PET-OMAD-S (machine-learned potential) gives HfN₂Nb (R3̄m) a volume of the conventional unit cell (hexagonal axes, Z = 3) of 131.1 Å³.

r2SCAN meta-GGA gives CaO₁₂Pb₂Sn₂Sr₃ (P1) a volume of the conventional unit cell of 275.5 Å³ and a number of formula units Z of 1.

DFT (PBEsol) gives CPd₂V₂ (R3̄m) a volume of the conventional unit cell (hexagonal axes, Z = 3) of 181.5 Å³.

DFT (PBE) gives Ge₂NiPd (P2₁/m) a volume of the conventional unit cell of 122.7 Å³ and a number of atoms in the cell of 8.